DFT results

We ran MACE-MPA-0 (machine-learned potential) on Sr4Ni3Sb (space group Pmm2) and found that its volume of the conventional unit cell (8 atoms) is 227.6 Å³.
We ran r²SCAN on CoNi3Cu10 (space group C2) and found that its volume of the conventional unit cell is 313.6 Å³, its number of formula units Z is 2 and its volume per atom is 11.20 Å³.
We ran MACE-MPA-0 (machine-learned potential) on LiC (space group P-6m2) (remark: doubtful: it relaxed to a cell whose proportions differ from the given one's by over 8%) and found that its unit cell volume is 17.28 Å³ and its number of formula units Z is 1.
We ran GGA-PBEsol on Nd2MnReSn2 (space group P-4m2) (remark: doubtful) and found that its unit-cell volume is 140.2 Å³, its number of atoms in the cell is 6 and its volume per atom is 23.36 Å³.
When Sb2Te2Se (space group P-3m1) is calculated with r2SCAN+rVV10, the volume of the unit cell is 157.5 Å³, the number of formula units Z is 1 and the volume per atom is 31.50 Å³.
When Ti2Cr2CN (space group Imma) is calculated with MACE-MPA-0 (machine-learned potential), the unit cell volume is 255.5 Å³, the number of atoms in the cell is 24 and the volume per atom is 10.65 Å³.
We ran r2SCAN+rVV10 on BaSbAs (space group Cmmm) and found that its unit cell volume is 380.9 Å³ and its number of atoms in the cell is 12.
When InGaSbAs (space group Pm) is calculated with r²SCAN, the conventional cell volume is 229.9 Å³ and the number of formula units Z is 2.
We ran r²SCAN on PtNiSi4 (space group R-3m) and found that its volume of the conventional unit cell (hexagonal axes) is 262.4 Å³ and its number of formula units Z is 3.
We ran HSE on Ti3Al5 (space group P4/mmm) and found that its cell volume V is 129.0 Å³ and its number of atoms in the cell is 8.
When ZrTaSi2 (space group Pmmm) is calculated with MACE-MPA-0 (machine-learned potential), the unit-cell volume (4 atoms) is 67.34 Å³.
When BeZnSn2As4 (space group I-42m) is calculated with HSE, the unit-cell volume is 379.7 Å³ and the number of formula units Z is 2.
We ran MS2 on xenotime TmPO4 and found that its volume of the conventional unit cell is 273.8 Å³, its number of formula units Z is 4 and its volume per atom is 11.41 Å³.
When LaTlInSbSe4 (space group P2/m) is calculated with GGA-PBEsol, the cell volume is 231.9 Å³, the number of formula units Z is 1 and the volume per atom is 28.99 Å³.
We ran r²SCAN on LiMn4O5 (space group C2/m) and found that its unit-cell volume (20 atoms) is 200.6 Å³.
When MgZrIrRh (space group F-43m) is calculated with GGA-PBEsol, the unit-cell volume is 255.1 Å³ and the number of atoms in the cell is 16.